Computed values

Ba2PdAl2 [R-3m] by r2SCAN -> Pd quadrupolar coupling constant CQ (absolute value) 46.7 MHz, highest zero-field quadrupole resonance frequency of the Pd nuclei 14.0 MHz, Vzz at the Al nucleus 2.43 ×10²¹ V/m², EFG asymmetry parameter η at the Al site 0.00, Al quadrupolar coupling constant CQ (absolute value) 8.63 MHz, highest zero-field quadrupole resonance frequency of the Al nuclei 2.59 MHz